crystal & space group & system & experiment & method & remark & result \\
\hline
α-NaVO3 & - & - & formation enthalpy -1151 kJ/mol (298 K) & r2SCAN meta-GGA & - & formation energy per atom -2.50 eV/atom \\
Mn3RhH & P63/mmc & - & - & r2SCAN meta-GGA & - & largest atom-resolved magnetic moment 3.32 Bohr magnetons; saturation magnetisation μ_0M_s 0.00 T; abs((N_↑ − N_↓)/(N_↑ + N_↓)) at E_F 0.0 %; energetic preference for ferromagnetism over the lowest-lying alternative ordering -264.7 meV per magnetic atom \\
corundum-type Co2O3 & - & substrate: sapphire(0001) & - & r2SCAN+U & - & in-plane strain ε at the optimal simple epitaxial match with sapphire(0001) 0.2 %; in-plane strain ε at the optimal symmetry-retaining epitaxial match with sapphire(0001) 0.2 %; in-plane strain ε at the optimal simple symmetry-retaining epitaxial match with sapphire(0001) 0.2 %; minimal coincident interface area (MCIA) with sapphire(0001) within 2% strain 20 Å² \\
Ga2AlAs3 & I-4m2 & - & - & HSE06@PBE & - & calculated minimum direct energy gap 1.611 eV \\
HgZnO2 & P3m1 & V_O^0 center (4-fold site), cell size N_atoms = 36 & - & HSE03 & - & calculated widest gap in the density of states around E_F 0.968 eV; calculated E_LUMO − E_HOMO 0.968 eV \\
Mg2NiRu3Sn2 & R3m & - & - & r2SCAN meta-GGA & - & ΔE vs. competing phases -1 meV/atom; density of states at the Fermi level 0.35 per eV per atom \\
HfTaNb2N4 & P-6m2 & - & - & r2SCAN meta-GGA & - & lowest zone-center optical phonon frequency (negative if imaginary) 83.02 1/cm \\
Ag & Fm-3m & -1% biaxial strain in the (001) plane & - & PET-OMat-S (machine-learned potential) & - & elastic strain energy 0.752 meV/atom; avg. in-plane stress (+ = tension) -0.693 GPa \\
WTe2 & R3m & - & WTe2 (1T', 6-layer polytype): band gap 0.06 eV (quantum spin Hall monolayer on bilayer graphene/6H-SiC, scanning tunneling spectroscopy) & GW (G0W0 from PBE) & - & calculated bandgap energy 1.15 eV \\
BaCdAlH & P4/nmm & - & - & rev-vdW-DF2 & - & calculated bandgap energy 0.00 eV \\
TlCrSe2 & P-3m1 & - & - & r2SCAN+rVV10 & the magnetic order is undecided & largest atom-resolved magnetic moment 2.96 Bohr magnetons; saturation magnetisation μ_0M_s 0.00 T; abs((N_↑ − N_↓)/(N_↑ + N_↓)) at E_F 0.0 %; energetic preference for ferromagnetism over the lowest-lying alternative ordering -1.4 meV per magnetic atom \\
Al2InN3 & P-3m1 & on the lattice of Sc2InN3 & - & DFT (PBEsol) & - & lowest zone-center optical phonon frequency (negative if imaginary) -107.6 1/cm \\